First-principles data

AM05 run on AlInSi2O7 (space group C2) finished: conventional cell volume = 238.1 Å³, number of formula units Z = 2
DFT-LDA run on MnFe (space group P-6m2, No. 187) finished: conventional cell volume = 19.61 Å³, number of atoms in the cell = 2, volume per atom = 9.803 Å³
HSE run on Hf6RuRh (space group I4/mmm, No. 139) finished: conventional cell volume = 315.3 Å³, number of formula units Z = 2
GAM run on SrCaRu2P2 (space group Imma, No. 74) finished: conventional cell volume (24 atoms) = 540.4 Å³
r²SCAN run on Ga3Al2N4As (space group R3m) finished: conventional cell volume (hexagonal axes) = 407.8 Å³, number of formula units Z = 3, volume per atom = 13.59 Å³
PBE+D3(BJ) run on ZrSSe (space group R3m, No. 160) finished: conventional cell volume (hexagonal axes, Z = 3) = 206.3 Å³
GGA-PBEsol run on trigonal BaSi2 finished: conventional cell volume (3 atoms) = 73.88 Å³
r²SCAN+rVV10 run on Bi2SiS5 (space group Pna21) finished: conventional cell volume (Z = 4) = 836.2 Å³
GGA-PBEsol run on In2Al3P4As (space group R3m, No. 160) finished: conventional cell volume (hexagonal axes) = 684.7 Å³, number of formula units Z = 3
GGA-PBE run on stannite-type Ag2FeSnS4 finished: conventional cell volume (Z = 2) = 379.1 Å³, volume per atom = 23.70 Å³
r²SCAN run on NaRuO3 (space group Cmcm, No. 63) finished: conventional cell volume = 219.6 Å³, number of atoms in the cell = 20
r²SCAN run on Hg3WN4 (space group I-42m) finished: conventional cell volume = 258.9 Å³, number of atoms in the cell = 16
r²SCAN run on Hf5C4N (space group Immm, No. 71) finished: conventional cell volume (20 atoms) = 246.6 Å³
r²SCAN+U run on BiFeO4 (space group I41md, No. 109) finished: conventional cell volume = 291.4 Å³, number of formula units Z = 4
r²SCAN run on Rh2Si3Bi (space group P21/m, No. 11) finished: conventional cell volume (12 atoms) = 216.6 Å³
r²SCAN+D3(BJ)-ATM run on δ′-LiAl3 (space group Pm-3m) finished: conventional cell volume = 63.01 Å³, number of atoms in the cell = 4, volume per atom = 15.75 Å³
r²SCAN+rVV10 run on Al2TiS4 (space group I-42d, No. 122) finished: conventional cell volume = 2015 Å³, number of atoms in the cell = 112
DFT-LDA run on CaAl2HfO6 (space group Imm2, No. 44) finished: conventional cell volume = 191.5 Å³, number of formula units Z = 2
HSE run on MgZrNi2 (space group P4/mmm, No. 123) finished: conventional cell volume (Z = 1) = 62.34 Å³, volume per atom = 15.59 Å³
r²SCAN run on Ca4TaO4 (space group P4/nmm, No. 129) finished: conventional cell volume (18 atoms) = 261.0 Å³
rVV10 run on WPt2S6 (space group C2/m, No. 12) finished: conventional cell volume (Z = 2) = 367.1 Å³, volume per atom = 20.39 Å³
r²SCAN run on Li4MgPd4Ga (space group Cmmm) finished: conventional cell volume (20 atoms) = 291.4 Å³, volume per atom = 14.57 Å³
r²SCAN run on Ni2Rh5Ir2 (space group P-1, No. 2) finished: conventional cell volume = 119.1 Å³, number of atoms in the cell = 9
r²SCAN run on AgCu2AsS4 (space group Fmm2, No. 42) finished: conventional cell volume = 621.3 Å³, number of formula units Z = 4